With HSEsol, we obtain for the (100) surface of Pb2SnS3 (space group Pmmn) (12.4 Å film) a calculated band gap of 1.19 eV.
With DFT (r2SCAN), we obtain for Mg4SnSe5 (space group R-3m) (+2.25% [0001]/[11-20] shear strain) a calculated band gap of 1.22 eV.
Calculations on AgCuAl2Se4 (space group I-42m) with vdW-DF-cx yield a calculated band gap of 0.71 eV.
With hybrid DFT (HSE06), we obtain for Pb2FeRuO6 (space group C2/m) a calculated band gap of 1.56 eV.
Experiment gives CuN3 (I41/a) a band gap of 4.17 eV. With hybrid DFT (HSE06), we obtain for α-CuN3 a calculated band gap of 3.39 eV.
With LDA (VWN), we obtain for Hf2PdAg (space group P4/mmm) a calculated band gap of 0.00 eV.
Calculations on LaBiGeN2O2 (space group P3m1) (fixed LaLuGeN2O2 cell) with B3PW91 yield a calculated band gap of 2.14 eV.
Calculations on KLaHfTiO6 (space group F-43m) with r²SCANh yield a calculated band gap of 3.71 eV.